Simulation summary

rhombohedral Ba8Cr7ThF48 in R-3
functional: DFT-HSE06
remark: the magnetic order is undecided
maximum local moment m_max: 1.62 μB
saturation magnetisation μ_0M_s: 0.17 T
E(lowest non-FM order) − E(FM): 0.0 meV per magnetic atom

AgMnCdAlO4 in I-4
functional: DFT (LDA)
total magnetic moment per atom: 0.61 Bohr magnetons per atom